DFT results

Crystal, Theory, Remark, low-frequency dielectric constant
amorphous 60Ta2O5-40ZrO2 (mol%), r²SCAN, a learned potential made the glass, 20.676
amorphous 51.9ZrO2-32HfO2-10.5Y2O3-5.5TiO2 (mol%), r²SCAN, a learned potential made the glass, 22.332
amorphous 43.9SiO2-15.6Al2O3-28.9MgO-11.6ZrO2 (mol%), r²SCAN, a learned potential made the glass, 7.838
amorphous 21.9Al2O3-32.9HfO2-15.1Sc2O3-30.1SiO2 (mol%), r²SCAN, a learned potential made the glass, 11.085
amorphous Ga37In33Sn30 oxide, r²SCAN, a learned potential made the glass, 13.127
Si₀.₅₅Sr₀.₃₈Al₀.₀₇O₀.₆₆N₀.₆₁ glass, r²SCAN, a learned potential made the glass, 10.213
amorphous Si54C11N21H14 (density 2.229 g/cm³), r²SCAN, a learned potential made the glass, 11.701
amorphous 43.8TiO2-37.9HfO2-18.3Al2O3 (mol%), r²SCAN, a learned potential made the glass, 19.070